Simulation summary

r²SCAN+rVV10 gives B$_{0.11}$C$_{0.49}$H$_{0.4}$ glass (density 1.410 g/cm³) (remark: a learned potential made the glass) a p of 0.4 GPa.
r²SCAN+rVV10 predicts that B$_{0.42}$C$_{0.48}$H$_{0.1}$ glass (density 1.727 g/cm³) (remark: a learned potential made the glass) has a p of -4.3 GPa.